{"formula": "HfTiAs", "sg": "P4/nmm", "xc": "r2SCAN", "Re εr at 633 nm wavelength": 0.31, "imaginary relative permittivity (2nk) at 633 nm": 20}
{"formula": "Mg5Ga2Sn", "sg": "I4/mcm", "xc": "r2SCAN", "Re εr at 633 nm wavelength": -10, "imaginary relative permittivity (2nk) at 633 nm": 28}
{"formula": "SrRu2Ga5", "sg": "Immm", "xc": "r2SCAN", "Re εr at 633 nm wavelength": -6.7, "imaginary relative permittivity (2nk) at 633 nm": 16}
{"formula": "La2Ir2Si2B", "sg": "C2/m", "xc": "r2SCAN", "Re εr at 633 nm wavelength": 7.4, "imaginary relative permittivity (2nk) at 633 nm": 14}